DFT results

Within DFT-r2SCAN, F5 Hf1 Tl1 (space group Cmcm) is found to have a net magnetic moment of 0.00 μB per formula unit.
Within DFT-r2SCAN, HgIn2Te4 (space group R3) is found to have a net magnetic moment of 0.00 μB per formula unit.